Simulation summary

[r2SCAN+rVV10 with HSE06 band edges] 2D heterostructure GaSe/PdS2: barrier height for electrons going from PdS2 to GaSe = 0.610 eV
[r2SCAN+rVV10] NaYIn2Br6 [R3]: formation energy relative to the convex hull = 32 meV/atom, cohesive energy (E_coh) = 3.46 eV/atom, density = 4.11 g/cm3